Simulation summary

Au$_{5}$Er (No. 216) by MS1 (remark: another spin order may be lower) -> total spin moment 2.75 μB per formula unit
CoFeLa$_{4}$O$_{8}$ (No. 65) by r2SCAN meta-GGA (remark: another spin order may be lower) -> total spin moment 1.93 μB per formula unit
I$_{4}$NpRb (No. 2) by r²SCAN+rVV10 -> total spin moment 4.00 μB per formula unit
GdLiSn (No. 186) by PBE+U (remark: other calculations of this phase find no net moment) -> total spin moment 3.55 μB per formula unit
ErTmN2 (No. 166) by GGA-PBEsol (remark: 4f moments left out) -> total spin moment 0.00 μB per formula unit
Cu$_{2}$Ga$_{2}$Se$_{5}$Ta (No. 12) by r²SCAN+rVV10 -> total spin moment 0.00 μB per formula unit
Sr2YCu2FeO7 (Ima2) by r²SCAN+U -> total spin moment 0.00 μB per formula unit
Al$_{2}$C$_{2}$MnV$_{3}$ (No. 156) by GGA-PBEsol (remark: another spin order may be lower) -> total spin moment 1.55 μB per formula unit
AsFe$_{3}$ (No. 194) by PBEsol+SOC -> total spin moment 5.91 μB per formula unit
AgBaP (No. 109) by r²SCAN+rVV10 -> total spin moment 0.00 μB per formula unit
AuAsTe (Pca21) by r²SCAN+D4 -> total spin moment 0.00 μB per formula unit
O$_{4}$RuSr (No. 88) by r2SCAN meta-GGA -> total spin moment 0.00 μB per formula unit
CuMn$_{5}$Se$_{6}$ (No. 148) by GGA-PBE (remark: not the ground state) -> total spin moment 20.95 μB per formula unit
FeRu$_{2}$Ta$_{3}$ (No. 123) by r2SCAN meta-GGA -> total spin moment 0.00 μB per formula unit
TiRh (P4/mmm) by SCAN -> total spin moment 0.00 μB per formula unit
BeMnTa (No. 63) by r2SCAN meta-GGA -> total spin moment 0.00 μB per formula unit
Ba$_{2}$RhSe$_{6}$Sr (No. 225) by DFT-LDA -> total spin moment 0.00 μB per formula unit
Li$_{2}$MoSn$_{6}$ (No. 87) by r2SCAN meta-GGA -> total spin moment 0.00 μB per formula unit
orthorhombic strontium stannate (No. 62) by GGA-PBE -> total spin moment 0.00 μB per formula unit
magnesium bromide chloride (No. 156) by HSE06+D3 -> total spin moment 0.00 μB per formula unit
Pt$_{2}$Se (No. 63) by r²SCAN+rVV10 -> total spin moment 0.00 μB per formula unit
Co$_{2}$YZr (No. 123) by r2SCAN meta-GGA -> total spin moment 0.00 μB per formula unit
Co$_{2}$Fe$_{2}$NbZr (No. 44) by r2SCAN meta-GGA (remark: doubtful; another spin order may be lower) -> total spin moment 4.75 μB per formula unit
FeO$_{3}$Rb$_{2}$ (No. 15) by r²SCAN+U -> total spin moment 0.00 μB per formula unit